Computed values

PBE+U gives NiTcO3 (R-3) a conventional cell volume (hexagonal axes) of 318.3 Å³ and a number of atoms in the cell of 30.
r2SCAN gives LiFeTe2 (P-3m1) a conventional cell volume of 93.80 Å³ and a number of formula units Z of 1.
r²SCAN+U gives ZnVF5 (P21/c) a conventional cell volume (Z = 4) of 342.2 Å³ and a volume per atom of 12.22 Å³.
r2SCAN gives Li3ScCuGa3 (R3m) a conventional cell volume (hexagonal axes) of 355.7 Å³ and a number of atoms in the cell of 24.